Simulation summary

- TiVS4 (No. 10), sheet, layer count 2: PBE+D3(BJ) net magnetic moment 0.1 μB per atom
- α-KHF2, under 16 GPa pressure: GGA-PBEsol change in volume -23.54 %
- WS2, doped with 10^20.6 cm⁻³ Ta, grown at 950 °C with anion share 0.8: r²SCAN log10 of the holes per cm³ 20.60, supersaturation -0.0864 eV
- K2MgZnP2 (Pmmn): HSE volume 26 Å³ per atom
- Te3O7 (P-1): r²SCAN+rVV10 formation energy -0.9 eV per atom
- V2O4F (No. 15): r²SCAN density 4.19 g/cm³, cohesive energy 5.71 eV/atom
- Mg2Ge (No. 140): GGA-PBEsol volume 20 Å³ per atom
- TaIrZn (No. 194): GGA-PBE net magnetic moment 0.0 μB per atom
- Cs2AsF5 (No. 107): r²SCAN density 3.99 g/cm³, energy above competing phases 17 meV/atom, cohesive energy 3.75 eV/atom
- Ag3Zr2F14 (No. 12): r²SCAN density 4.45 g/cm³, cohesive energy 4.43 eV/atom
- ordered GaP0.5As0.5 (No. 8), -1% biaxial strain parallel to (100): r²SCAN hole mass (harmonic mean over directions) 0.202 m_e, energy relative to the unstrained cell 2.603 meV/atom, mean in-plane stress, positive in tension -1.839 GPa
- Ruddlesden-Popper Ba2SnO4 (No. 139): PBE0@PBE calculated band gap 5.1 eV
- ordered Ga0.625Al0.375Se (No. 156): PBE+D3(BJ) mean electron effective mass 0.50 electron masses
- L12 CuPd3: LAK (remark: doubtful: it includes the strain energy of another functional's geometry) energy of mixing from Pd and Cu in the Fm-3m structure -83.37 meV/atom
- ordered VCoSn0.75Si0.25 (No. 215): GGA-PBE (remark: doubtful) static dielectric constant 50
- rock-salt TiN (Fm-3m): r²SCAN least plasma energy over polarisations 7.85 eV, share of sunlight that a flat surface absorbs 23 %, plasmonic quality −ε1/ε2 at 633 nm 3.90, reflectance at 633 nm 86 %, transmittance of daylight through a film 10 nm thick 72 %, contrast of the reflectance between polarisations at 633 nm 0 points
- CdPbSe2 (No. 115): r²SCAN+SOC (remark: doubtful: it includes the strain energy of another functional's geometry) formation energy -0.5 eV per atom
- Al4AsSb3 (Cm): GGA-PBEsol formation energy -0.2 eV per atom
- L12 ScGa3 (Pm-3m): PET-OMAD-S (machine-learned potential) (remark: without LO-TO splitting) highest zone-center phonon frequency 246 cm⁻¹
- SbAsO4 (No. 11): r²SCAN mean electron effective mass 0.92 electron masses
- YCdPb (No. 139): phonons alone in PBEsol, at 300 K mean free path of electrons at 300 K 12.9 nm
- MnOF (No. 62), sheet, layer count 2: rev-vdW-DF2 work function 6.7 eV
- Rb3Pt2Au5 (Cmmm): r²SCAN volume 26 Å³ per atom
- LiPO2F2 (C2/m), gap: G0W0: the Bethe-Salpeter equation (on r²SCAN's bands, from G0W0's gap) calculated photon energy of the first bright exciton (counted from G0W0's gap) 8.23 eV
- Rb2PbF6 (No. 164): HSE calculated band gap 5.7 eV
- Na5Sr4Ta7O24 (No. 146): r²SCAN formation energy -3.0 eV per atom
- NbFeSb (No. 216): GGA-PBEsol volume 17 Å³ per atom
- TaTcTe4 (No. 59): r²SCAN+rVV10 formation energy -0.4 eV per atom
- LaLu5RhAg3 (No. 99): r²SCAN formation energy -0.4 eV per atom
- Ca3PbSe4 (No. 221): r²SCAN density 4.92 g/cm³, energy above competing phases 12 meV/atom, cohesive energy 4.30 eV/atom
- PbBiO2I (No. 107): r²SCAN+rVV10 density 8.65 g/cm³, cohesive energy 3.81 eV/atom
- LaAgAu (No. 12): r²SCAN formation energy -0.6 eV per atom